DFT results

formula	symmetry	functional	result
InSn	P4/mmm	SevenNet-0 (machine-learned potential)	lowest zone-centre optic mode frequency (negative when imaginary) 20.11 cm⁻¹
Rb₃NpF₇	Cm	r²SCAN+U	Rb 4p PDOS per atom integrated over occupied states 6.0; occupied Rb 4p band centre relative to the VBM -9.00 eV; Np 6d PDOS per atom integrated over occupied states 1.2; occupied Np 6d band centre relative to the VBM -4.08 eV; Np 5f PDOS per atom integrated over occupied states 3.6; occupied Np 5f band centre relative to the VBM -0.72 eV